SmBi (Fm-3m) by r2SCAN + spin-orbit coupling (remark: The undoped crystal's own electrons and holes change the coefficient by 10 μV/K or more up to 10²¹ per cm³ at 300 K, up to 10²¹ at 600 K and up to 10²¹ at 900 K, and the second set's often at heavier doping and lower temperature too. Those values, of which some even have their sign reversed, hang on the overlap, and on giving electrons and holes the same relaxation time. r2SCAN can close a real gap. In the DFT code and without spin-orbit coupling, HSE06 gives these bands no gap) -> undoped conductivity over relaxation time (300 K) 120 ×10¹⁸ per Ω m s, undoped conductivity over relaxation time (600 K) 120 ×10¹⁸ per Ω m s, undoped conductivity over relaxation time (900 K) 120 ×10¹⁸ per Ω m s